DFT-r2SCAN predicts that monoclinic Cu2HgSiSe2S2 in C2 has a magnetic moment per formula unit of 0.00 μB. DFT-HSE06 gives orthorhombic Cu2GeTeS2 in Imm2 a magnetic moment per formula unit of 0.00 μB. DFT-r2SCAN gives orthorhombic SmMg2Pt in Cmcm (remark: 4f moments left out) a magnetic moment per formula unit of 0.00 μB. r2SCAN+rVV10 gives trigonal PbHgNpCl6 in P-31c a magnetic moment per formula unit of 3.00 μB. DFT-PBEsol predicts that trigonal Fe3Co4Pd3 in P3m1 (remark: another spin order may be lower) has a magnetic moment per formula unit of 15.58 μB. DFT-PBE predicts that Sc3Pt4Al4 in Immm has a magnetic moment per formula unit of 0.00 μB. DFT-r2SCAN predicts that tetragonal Mn3CoPd2 in P4/mmm has a magnetic moment per formula unit of 14.03 μB. r2SCAN+rVV10 predicts that cubic Cd8Te7Se in F-43m has a magnetic moment per formula unit of 0.00 μB. DFT-r2SCAN gives monoclinic TaSbO5 in Cc a magnetic moment per formula unit of 0.00 μB. DFT-PBEsol predicts that trigonal Zr2PdMn3Al2 in P3m1 (remark: another spin order may be lower) has a magnetic moment per formula unit of 7.45 μB. DFT-r2SCAN predicts that rhombohedral mercuric silicofluoride in R-3m has a magnetic moment per formula unit of 0.00 μB. DFT-PBEsol gives tetragonal NbCoNiSi2 in I-4m2 a magnetic moment per formula unit of 0.26 μB. TM predicts that V2FeIr3 in Cmmm (remark: doubtful; another spin order may be lower) has a magnetic moment per formula unit of 0.67 μB. DFT-PBEsol predicts that hexagonal PdNi5 in P-6m2 (remark: another spin order may be lower) has a magnetic moment per formula unit of 3.60 μB. DFT-r2SCAN gives orthorhombic LiNb2O5 in Cmcm a magnetic moment per formula unit of 0.00 μB. DFT-PBEsol gives tetragonal TiCrN2 in P4/mmm (remark: other calculations of this phase find no net moment) a magnetic moment per formula unit of 2.42 μB.